DFT results

| Formula | Space group | Case | Theory | Result |
|---|---|---|---|---|
| C26H38Cl2N2O4Ru2 | P-1 | - | HSE06 hybrid DFT | calculated band gap 3.32 eV |
| CaMg2Cu2Ge2 | R-3m | - | r2SCAN meta-GGA | elastic constant (C11) 166 GPa; elastic constant (C12) 41.7 GPa; elastic constant (C13) 25.4 GPa; elastic constant (C33) 97.8 GPa; elastic constant (C44) 36.2 GPa; elastic constant (C14) 8.0 GPa |
| Y4Zr3O12 | P-1 | free holes | HSE06 with spin–orbit coupling | highest power factor over relaxation time (300 K) 15 ×10¹⁰ W/(m K² s); highest power factor over relaxation time (600 K) 19 ×10¹⁰ W/(m K² s); highest power factor over relaxation time (900 K) 19 ×10¹⁰ W/(m K² s) |
| CsLi2Cl3 | Immm | - | DFT (PBEsol) | highest zone-centre vibration of the computed cell 353.6 cm⁻¹ |
| Zr6ZnSb2 | P-62m | at 2 GPa | vdW-DF2 | volume 23.0 Å³/atom |
| Zr3CoNi | C2/m | - | r2SCAN meta-GGA | interband ε2 (0.5 eV) 96; interband ε2 (0.75 eV) 72; interband ε2 (1 eV) 59; interband ε2 (1.25 eV) 44; interband ε2 (1.5 eV) 34; interband ε2 (2 eV) 23 |
| Na3RbAg2Bi2 | Pm | - | PET-OMat-S (machine-learned potential) | volume 31.8 Å³/atom |
| SiSeS | Cmmm | - | r²SCAN+rVV10 | volume 24.8 Å³/atom |